Computed values

* Zr10GeSb6 (P-31m): r2SCAN meta-GGA convex hull distance ΔE_hull 0.0 meV/atom, cohesion energy 5.35 eV atom⁻¹, DOS at the Fermi level 0.59 per eV per atom, unrenormalized Sommerfeld coefficient γ0 23.6 mJ/(mol K²), D_calc 7.68 g/cm³, formation enthalpy with spin-orbit coupling -0.876 eV atom⁻¹